BaLa2ZnO5 (space group I4/mcm) by r2SCAN, quasi-harmonic to first order, at constant pressure, with the electrons' part, if any -> CP (r²SCAN, T = 300 K) 200.7 J/(mol K)
BiB3O6 (space group C2) by r2SCAN+rVV10, quasi-harmonic to first order, at constant pressure, with the electrons' part, if any -> CP (r²SCAN, T = 300 K) 142 J/(mol K) [measured: heat capacity 169 J/(mol K) (323 K)]
YNiC (space group P42/mmc) by r2SCAN, quasi-harmonic to first order, at constant pressure, with the electrons' part, if any -> CP (r²SCAN, T = 300 K) 61.2 J/(mol K)
anti-CdI2-type Ta2C by r2SCAN, quasi-harmonic to first order, at constant pressure -> CP (r²SCAN, T = 300 K) 60.3 J/(mol K) [measured: heat capacity 14.6 cal/(mol K)]
ScCoC2 (space group Amm2) by r2SCAN, quasi-harmonic to first order, at constant pressure, with the electrons' part, if any -> CP (r²SCAN, T = 300 K) 73.6 J/(mol K)
TiW3 (space group Fm-3m) by r2SCAN, quasi-harmonic to first order, at constant pressure -> CP (r²SCAN, T = 300 K) 96.0 J/(mol K)
BaCu2TiSe4 (space group P2/c) by r2SCAN, quasi-harmonic to first order, at constant pressure, with the electrons' part, if any -> CP (r²SCAN, T = 300 K) 192.0 J/(mol K)
ThPaC2 (space group R-3m) by r2SCAN, quasi-harmonic to first order, at constant pressure, with the electrons' part, if any -> CP (r²SCAN, T = 300 K) 92.8 J/(mol K)
SrHF (space group P-62m) by r2SCAN, quasi-harmonic to first order, at constant pressure -> CP (r²SCAN, T = 300 K) 55.2 J/(mol K)
LuFe2B6 (space group Immm) by r2SCAN, quasi-harmonic to first order, at constant pressure, with the electrons' part, if any -> CP (r²SCAN, T = 300 K) 149.4 J/(mol K)
RbTaMoO6 (space group P41) by r2SCAN, quasi-harmonic to first order, at constant pressure, with the electrons' part, if any -> CP (r²SCAN, T = 300 K) 172.8 J/(mol K)
LiSn3 (space group F-43m) by r2SCAN, quasi-harmonic to first order, at constant pressure, with the electrons' part, if any -> CP (r²SCAN, T = 300 K) 96.4 J/(mol K)
TmRh3B2 (space group P6/mmm) by r2SCAN, quasi-harmonic to first order, at constant pressure, with the electrons' part, if any -> CP (r²SCAN, T = 300 K) 134.4 J/(mol K)
calcite-type AlBO3 (space group R-3c) by r2SCAN, quasi-harmonic to first order, at constant pressure -> CP (r²SCAN, T = 300 K) 70.0 J/(mol K)
rock-salt TiC by r2SCAN, quasi-harmonic to first order, at constant pressure, with the electrons' part, if any -> CP (r²SCAN, T = 300 K) 34.6 J/(mol K) [measured: heat capacity 33.4 J/(mol K) (294.9 K, corrected for impurities)]
LiCaYF6 (space group P3) by r2SCAN, quasi-harmonic to first order, at constant pressure, with the electrons' part, if any -> CP (r²SCAN, T = 300 K) 204.3 J/(mol K)
ZnAl2S4 (space group I-42m) by r2SCAN, quasi-harmonic to first order, at constant pressure -> CP (r²SCAN, T = 300 K) 149.8 J/(mol K)
CoNiBeSi (space group P4/nmm) by r2SCAN, quasi-harmonic to first order, at constant pressure, with the electrons' part, if any -> CP (r²SCAN, T = 300 K) 85.6 J/(mol K)
rock-salt SnAs (space group Fm-3m) by r2SCAN+rVV10, quasi-harmonic to first order, at constant pressure -> CP (r²SCAN, T = 300 K) 50.8 J/(mol K)
AlPaO4 (space group I41/amd) by r2SCAN, quasi-harmonic to first order, at constant pressure -> CP (r²SCAN, T = 300 K) 111.0 J/(mol K)
B2O3 (space group Cc) by r2SCAN, quasi-harmonic to first order, at constant pressure -> CP (r²SCAN, T = 300 K) 62.5 J/(mol K) [measured: B2O3 (amorphous): heat capacity 14.6 cal/(mol K) (298 K)]
Al4Si7P5 (space group P-4m2) by r2SCAN, quasi-harmonic to first order, at constant pressure, with the electrons' part, if any -> CP (r²SCAN, T = 300 K) 328 J/(mol K)
LuNiCd5 (space group Cmcm) by r2SCAN, quasi-harmonic to first order, at constant pressure, with the electrons' part, if any -> CP (r²SCAN, T = 300 K) 179.2 J/(mol K)
FeSi-type CoSi by r2SCAN, quasi-harmonic to first order, at constant pressure, with the electrons' part, if any -> CP (r²SCAN, T = 300 K) 43.2 J/(mol K) [measured: heat capacity 43.6 J/(mol K) (298 K)]